MoRh2 (Cmcm) by SevenNet-l3i5 (machine-learned potential) → E_form -0.22 eV atom⁻¹